Computed values

HfPb$_2$S$_4$ [Pbam, #55] by r²SCAN+rVV10 -> distance to the next valence band 0.39 eV
ordered Rb$_{0.5}$K$_{0.5}$S [P-62m, #189] by HSE06 -> calculated band gap 2.6 eV
CrMoO$_6$W [P-31c, #163] by r²SCAN+U -> bulk over shear modulus 1.96, longitudinal sound speed 6.83 km/s, transverse sound speed 3.76 km/s, mean sound speed 4.19 km/s, Debye temperature 559 K, minimum lattice thermal conductivity 1.6 W/(m K)
F-43m AlP(110) on I-42d CuAlS2(101) by r²SCAN+rVV10 with HSE06 band edges -> valence offset (film less substrate) 0.00541 eV, conduction offset (film less substrate) -0.865 eV